DFT results

* D022 tantalum trialuminide: r²SCAN volume of the unit cell 125.1 Å³, number of formula units Z 2
* Li₃InGeSe₅ (Pna2₁): r²SCAN volume of the unit cell 997.2 Å³, number of atoms in the cell 40, volume per atom 24.93 Å³
* InAl₃N₃Sb (Pm): PET-OMAD-S (machine-learned potential) volume of the unit cell (Z = 1) 122.6 Å³
* NbAu2 (I4/mmm): BLYP volume of the unit cell (Z = 2) 113.2 Å³
* NaAuCl₂ (P4/mmm): PBE volume of the unit cell 89.15 Å³, number of atoms in the cell 4, volume per atom 22.29 Å³
* LaBrI₂ (Cmcm): rVV10 volume of the unit cell 598.0 Å³, number of formula units Z 4
* ZrTiC₂ (P6₃/mmc): r²SCAN volume of the unit cell 92.72 Å³, number of atoms in the cell 8
* zirconium monocarbide (P6₃/mmc): PBEsol volume of the unit cell 50.83 Å³, number of formula units Z 2
* oxide argyrodite Li₆O(PO₄)Br: r²SCAN volume of the unit cell 565.8 Å³, number of atoms in the cell 52
* rubidium tetrafluoroaluminate (I4₁/a): PBE volume of the unit cell 445.2 Å³, number of formula units Z 4
* magnesium silicon nitride (P-6m2): PBEsol volume of the unit cell 39.39 Å³, number of atoms in the cell 4
* Mg₂HfV₂O₆ (Pnma): r2SCAN+U volume of the unit cell (44 atoms) 473.9 Å³
* FrCrSe2 (R-3m): PBEsol volume of the unit cell (hexagonal axes) 310.3 Å³, number of formula units Z 3, volume per atom 25.86 Å³
* K₂InBiCl₆ (R3): PBEsol volume of the unit cell (hexagonal axes, 30 atoms) 991.9 Å³
* GaAlNP (R3m): PBE volume of the unit cell (hexagonal axes, Z = 3) 188.2 Å³
* RbPbIO₆ (P6₃22): r2SCANh volume of the unit cell 320.2 Å³, number of atoms in the cell 18
* PbSnTe₂ (R3m): MS-B86bl volume of the unit cell (hexagonal axes) 414.3 Å³, number of formula units Z 3
* Ba₂Au₂Al (C2/m): r²SCAN volume of the unit cell (20 atoms) 611.2 Å³
* TiAgF6 (P-1): SevenNet-0 (machine-learned potential) (remark: doubtful: it relaxed to a cell whose proportions differ from the given one's by over 8%) volume of the unit cell (8 atoms) 127.3 Å³
* ScV₃N₄ (Cmmm): HSE06 volume of the unit cell 143.7 Å³, number of atoms in the cell 16
* Sc₄InN₅ (R-3m): PET-OMat-S (machine-learned potential) volume of the unit cell (hexagonal axes) 354.8 Å³, number of formula units Z 3
* magnesium silicon arsenide (Pna2₁): PET-OMAD-S (machine-learned potential) volume of the unit cell 375.6 Å³, number of atoms in the cell 16, volume per atom 23.48 Å³
* Na₅Cl₃Br₂ (Immm): PBEsol volume of the unit cell 470.6 Å³, number of formula units Z 2
* KAuS₃ (C2/c): mBEEF volume of the unit cell 606.2 Å³, number of atoms in the cell 20
* LiIn (Pm-3m): MACE-MPA-0 (machine-learned potential) volume of the unit cell (Z = 1) 39.08 Å³
* trimanganese carbide (Pnma): r²SCAN volume of the unit cell 171.7 Å³, number of atoms in the cell 16, volume per atom 10.73 Å³
* La₂Ni₂Zn (Immm): r²SCAN volume of the unit cell 203.4 Å³, number of formula units Z 2
* In₂PAs (R3m): GFN1-xTB (tight binding) volume of the unit cell (hexagonal axes) 326.9 Å³, number of formula units Z 3
* Sc2AsTe (R-3m): r²SCAN volume of the unit cell (hexagonal axes, Z = 3) 275.2 Å³
* IrGe₂ (Pnnm): PBEsol volume of the unit cell 101.6 Å³, number of formula units Z 2, volume per atom 16.93 Å³
* Mo₂CrB₂ (P4/mbm): r²SCAN volume of the unit cell (Z = 2) 105.4 Å³
* Mg₂Ti₂C (P-3m1): r²SCAN volume of the unit cell 83.50 Å³, number of formula units Z 1, volume per atom 16.70 Å³